NiDyGe3 (#65) by DFT-r2SCAN (remark: metallic, and in good metals electrons carry most of the heat) => B/G 1.57, longitudinal wave velocity 4.94 km/s, shear wave velocity 2.90 km/s, average speed of sound 3.22 km/s, Debye temperature 367 K, minimum lattice thermal conductivity κ_min 0.88 W/m·K
Ru5NiV4 (#123), 99Ru Mössbauer parameters by DFT-r2SCAN => mean isomer shift δ with respect to metallic ruthenium 0.04 mm/s
In6MgSc5 (#71) by DFT-r2SCAN => logarithmic volume derivative of the magnetic moment 0.44, hydrostatic bulk modulus 69.0 GPa
MoNaRbO4 (#11) by r²SCAN shifted to the HSE06 gap => n(0) 1.71, electronic part of the relative permittivity (εel) 2.93, real part of the complex refractive index at 589 nm 1.74, double refraction at long wavelengths 0.052, optical birefringence at 589 nm 0.056, Abbe coefficient 34
Ca5P3 (#193) by DFT-r2SCAN => logarithmic volume derivative of the magnetic moment -0.13, hydrostatic bulk modulus 46.0 GPa
Y2Au (Pnma) by DFT-r2SCAN => hyperbolic bandwidth 0.00 eV, mean imaginary part of the interband dielectric function from 800 to 2500 nm 25
In3ScY2Te6 (#12) by r²SCAN+rVV10 => C44 31.0 GPa, C55 30.8 GPa, C66 23.6 GPa, C15 -13.1 GPa, C25 13.2 GPa, C35 0.0 GPa
FeNb2Ta5 (#55) by DFT-r2SCAN => Curie temperature 231 K, mean-field ordering temperature 445 K, Curie-Weiss temperature θCW 445 K, energy span of the magnon dispersion 209 meV